DFT results

tetragonal Cu2 Pu1 Si2 (space group I4/mmm) was studied in r2SCAN, where its 6d orbital population per Pu atom (occupied states) equals 2.8, its Pu 6d-band center vs. EF (occupied states) equals -3.62 eV, its 5f orbital population per Pu atom (occupied states) equals 5.3, its Pu 5f-band center vs. EF (occupied states) equals -1.13 eV, its 3d orbital population per Cu atom (occupied states) equals 9.7 and its Cu 3d-band center vs. EF (occupied states) equals -3.82 eV. MoCoSi (space group P21/m) was studied in r2SCAN, where its 4d orbital population per Mo atom (occupied states) equals 5.4, its Mo 4d-band center vs. EF (occupied states) equals -3.04 eV, its 3d orbital population per Co atom (occupied states) equals 7.9, its Co 3d-band center vs. EF (occupied states) equals -2.28 eV, its 3p orbital population per Si atom (occupied states) equals 2.9 and its Si 3p-band center vs. EF (occupied states) equals -4.45 eV. tetragonal Al1 Ni7 P2 Sb2 (space group I4/mmm) was studied in r2SCAN, where its 5p orbital population per Sb atom (occupied states) equals 3.3, its Sb 5p-band center vs. EF (occupied states) equals -3.81 eV, its 3p orbital population per P atom (occupied states) equals 3.7 and its P 3p-band center vs. EF (occupied states) equals -4.13 eV. rhombohedral Ag1 Cu1 Pd2 Sc4 (space group R-3m) was studied in r2SCAN, where its 4d orbital population per Ag atom (occupied states) equals 9.7 and its Ag 4d-band center vs. EF (occupied states) equals -5.63 eV. orthorhombic B2 Fe1 Ni1 (space group Amm2) was studied in r2SCAN, where its 3d orbital population per Fe atom (occupied states) equals 6.8, its Fe 3d-band center vs. EF (occupied states) equals -2.96 eV, its 3d orbital population per Ni atom (occupied states) equals 8.7, its Ni 3d-band center vs. EF (occupied states) equals -2.95 eV, its 2p orbital population per B atom (occupied states) equals 2.7 and its B 2p-band center vs. EF (occupied states) equals -5.79 eV. Within r2SCAN, rhombohedral Ca1 Ga4 Ir1 Rh2 (space group R-3m) is found to have a 4p orbital population per Ga atom (occupied states) of 2.2 and a Ga 4p-band center vs. EF (occupied states) of -3.73 eV. Within r2SCAN, rhombohedral Ba4 O12 Re2 Rh1 (space group R3m) is found to have a 2p orbital population per O atom (occupied states) of 4.9 and an O 2p-band center vs. EF (occupied states) of -4.83 eV. hexagonal Ba3 O3 S4 V2 (space group P63) was studied in r2SCAN, where its 3p orbital population per S atom (occupied states) equals 5.0 and its sulfur 3p band centre (filled states only, valence band top at zero) equals -2.71 eV.